Simulation summary

With PBEsol+DMFT, we obtain for Fe6AlGaSi4 (P6/mmm) a Sommerfeld coefficient of 163.1 mJ/(mol K²).